DFT results

crystal  symmetry  method  result
HfFe3  P63/mmc  DFT (r2SCAN)  unit-cell volume 335.5 Å³; number of formula units Z 6
La5YAu4Ag2  I4mm, tetragonal  DFT (PBEsol)  cell volume V (Z = 2) 608.9 Å³
BeAlF5  C2/c, monoclinic  r2SCAN+rVV10  cell volume V 291.2 Å³; number of formula units Z 4
NiAgCu2  P4/mmm, tetragonal  AM05  cell volume V 49.14 Å³; number of atoms in the cell 4; volume per atom 12.29 Å³
Mg2Ni5B2  R-3m, rhombohedral  DFT (r2SCAN)  volume of the unit cell (hexagonal axes, 54 atoms) 601.0 Å³
zinc-blende GaAs  F-43m  PBE+SOC  volume of the conventional unit cell 194.2 Å³; number of atoms in the cell 8; volume per atom 24.28 Å³
Sr2TiSnO6  P4/mmm, tetragonal  WC  unit cell volume 127.6 Å³; number of formula units Z 1
AlGa2PSb2  Cm, monoclinic  PET-OMat-S (machine-learned potential)  unit-cell volume (12 atoms) 324.5 Å³
SrCu2O2  I4_1/amd, tetragonal  DFT (r2SCAN)  conventional cell volume 293.0 Å³; number of formula units Z 4
CoGe(BO3)2  R-3, rhombohedral  r2SCAN+U  unit cell volume (hexagonal axes) 262.5 Å³; number of atoms in the cell 30
CdZnO2  P3m1, trigonal  DFT (PBEsol)  volume of the conventional unit cell (12 atoms) 165.8 Å³; volume per atom 13.81 Å³
YUO4  R-3m  r2SCAN+U  volume of the unit cell (hexagonal axes, 18 atoms) 231.3 Å³; volume per atom 12.85 Å³